Computed values

Q: What does r2SCAN+D3(BJ) give for Hf₃SnSe₈ (space group P2/m)?
A: The conventional cell volume is 309.1 Å³ and the number of formula units Z is 1.

Task: estimate the DFT-r2SCAN result for Cu2Cd3Sn3O8 (space group C2).
Answer: unit cell volume (Z = 2) 469.3 Å³

Task: estimate the r2SCAN+rVV10 result for GaCl2F (space group Cmc21).
Answer: unit cell volume (Z = 4) 426.4 Å³

Q: What does DFT-r2SCAN give for Ge₂W (space group I4/mmm)?
A: The conventional cell volume is 90.34 Å³ and the number of formula units Z is 2.

Q: What does DFT-r2SCAN give for LiNbN₂ (space group P3m1)?
A: The unit cell volume is 44.60 Å³, the number of atoms in the cell is 4 and the volume per atom is 11.15 Å³.

Task: estimate the DFT-r2SCAN result for Ga₄RhN₅ (space group P4̄m2).
Answer: unit-cell volume (20 atoms) 231.0 Å³

Task: estimate the r2SCAN+rVV10 result for CsHgInSe₃ (space group C2/c).
Answer: volume of the unit cell (Z = 16) 3180 Å³

Q: What does DFT-PBEsol give for ScInN2 (space group R-3m)?
A: The cell volume V (hexagonal axes) is 141.8 Å³ and the number of formula units Z is 3.

Task: estimate the DFT (LDA) result for Pt₃CuAl₈ (space group I4/mmm).
Answer: cell volume V 393.1 Å³, number of atoms in the cell 24 and volume per atom 16.38 Å³

Task: estimate the DFT-HSE06 result for HfTaW₂Si₂ (space group Fmm2).
Answer: unit cell volume 374.2 Å³, number of atoms in the cell 24 and volume per atom 15.59 Å³

Task: estimate the DFT-PBE result for Be₂ScF₇ (space group Cmmm).
Answer: cell volume (Z = 4) 763.2 Å³

Task: estimate the rev-vdW-DF2 result for As₂TeSe₂ (space group C2).
Answer: unit cell volume (20 atoms) 543.4 Å³ and volume per atom 27.17 Å³

Task: estimate the DFT-r2SCAN result for Ge₃Si (space group P4̄m2).
Answer: cell volume (4 atoms) 88.66 Å³

Task: estimate the MACE-MPA-0 (machine-learned potential) result for LaY₃O₆ (space group Cm).
Answer: conventional cell volume 292.1 Å³, number of formula units Z 2 and volume per atom 14.60 Å³

Q: What does DFT-r2SCAN give for aurous sulfide (space group Pn3̄m)?
A: The unit-cell volume is 146.9 Å³ and the number of atoms in the cell is 6.

Q: What does DFT-PBE give for Zn₂STe (space group R3m)?
A: The volume of the conventional unit cell (hexagonal axes) is 299.4 Å³, the number of atoms in the cell is 12 and the volume per atom is 24.95 Å³.